DFT results

Calculations on Ba$_{2}$SrIn$_{3}$ (No. 65) with DFT-r2SCAN yield a D(E$_{F}$) of 0.56 per eV per atom.
With r2SCAN+rVV10, we obtain for Li$_{4}$NpO$_{5}$ (No. 87) a net magnetization of 0.00 Bohr magnetons per atom.
Calculations on Ti$_{4}$AgGaC$_{2}$ (No. 194) with DFT-r2SCAN yield an optical dielectric constant (real part, 633 nm) of 3.7 and an imaginary part of the dielectric function at 633 nm of 14.
With r2SCAN+rVV10 shifted to the HSE06 gap, we obtain for CaSeO$_{3}$·6H$_{2}$O (No. 146) a n(0) of 1.55, an ε$_{∞}$ of 2.40, a refractive index at a wavelength of 589 nm of 1.57, a Δn(λ → ∞) of 0.060, a birefringence at 589 nm of 0.063 and a V-number of 55.
Calculations on a dilute solid solution of silicon in Ti$_{2}$AlC MAX phase (No. 194) with DFT-r2SCAN (remark: it replaces Al) yield a dissolution energy at saturation of 0.48 eV and a solute relaxation volume of -5.0 Å³ per solute atom.
Calculations on Ag$_{2}$CoBr$_{4}$ (No. 121) with r2SCAN+U+rVV10 yield an energy of exfoliation of 17.0 meV/Å^2, an exfoliation energy per atom of 115 meV atom⁻¹, a monolayer ionization potential of 6.66 eV and a monolayer electron affinity of 4.00 eV.
With DFT-r2SCAN, we obtain for LaFeRhP$_{2}$ (No. 119) a plasma frequency of 2.46 eV, a √⟨v_F²⟩ of 2.36 ×10⁵ m/s, a ρ$_{0}$ × λ of 20.2 ×10⁻¹⁶ Ω m², a min. plasma freq. of 2.20 eV, a max. plasma freq. of 2.58 eV and an electrical resistivity times electron mean free path (ρ·λ) for transport along the best axis of 18.4 ×10⁻¹⁶ Ω m².
With DFT-HSE06, we obtain for Li on Zn's site next to interstitial F in InGaZnO4 (P2/m) (an ordered alloy) (remark: Li_Zn–F_i can rearrange into a lower defect; shallow levels aren't counted) a lowest stable charge state of -2 e.
With DFT-HSE06, we obtain for an O–Nb defect pair (O$_\text{i}$–Nb$_\text{Zr}$) in monoclinic ZrO$_{2}$ a pair binding energy (Fermi level at the host's own trapped hole's level, positive if bound) of -0.94 eV, a pair binding energy (Fermi level in the middle of the gap, positive if bound) of 0.52 eV and a pair binding energy (neutral defects, positive if bound) of 1.14 eV.
Calculations on a Cu antisite on the Ag site (Cu$_\text{Ag}$) in AgCuGa$_{2}$O$_{4}$ (No. 187) (at the allowed chemical potentials that minimize its formation energy) with r2SCAN with HSE06 band edges yield a defect formation energy at the valence band maximum (q = 0) of -0.07 eV.
Calculations on YB2C2 (P4/mbm) with DFT-r2SCAN yield a phonon free energy F$_{ph}$(50 K) of 110 meV atom⁻¹, a phonon free energy F$_{ph}$(100 K) of 110 meV atom⁻¹, a phonon free energy F$_{ph}$(200 K) of 104 meV atom⁻¹, a phonon free energy F$_{ph}$(298 K) of 94 meV atom⁻¹, a phonon free energy F$_{ph}$(600 K) of 36 meV atom⁻¹ and a phonon free energy F$_{ph}$(1000 K) of -90 meV atom⁻¹.
Calculations on K$_{2}$Zr(OH)$_{6}$ (No. 148) with DFT-r2SCAN yield a formation energy from the elements of -1.78 eV/atom.
With DFT-r2SCAN, we obtain for HfNbSi2 (Pmc21) (remark: metallic, and in good metals electrons carry most of the heat) a Pugh ratio (K/G) of 1.73, a longitudinal elastic wave velocity (v$_{l}$) of 6.09 km/s, a sound velocity v$_{T}$ (shear mode) of 3.47 km/s, a mean acoustic wave velocity of 3.86 km/s, a Debye temperature of 455 K and a κ$_{ph}$,min of 1.1 W/(m K).
Calculations on Ba$_{2}$Sr$_{6}$Ca (No. 12) with DFT-r2SCAN yield an asymmetry parameter η of the Ba EFG tensor of 0.60 and an asymmetry parameter η of the Ca EFG tensor of 0.30.
With HSE06+SOC, we obtain for electrons in Ge4SiS6 (Cc) a maximum power factor divided by relaxation time at room temperature of 8.9 ×10¹⁰ W/(m K² s), a maximum power factor divided by relaxation time at 600 K of 19 ×10¹⁰ W/(m K² s) and a maximum power factor divided by relaxation time at 900 K of 24 ×10¹⁰ W/(m K² s).
Calculations on AuIrF$_{6}$ (No. 2) with r2SCAN+rVV10 shifted to the HSE06 gap yield a n(0) of 2.34, an ε$_{∞}$ of 5.49, a refractive index at a wavelength of 589 nm of 2.72, a Δn(λ → ∞) of 0.640, a birefringence at 589 nm of 2.410 and a photon energy hν at the 1 per micron onset of direct absorption of 1.80 eV.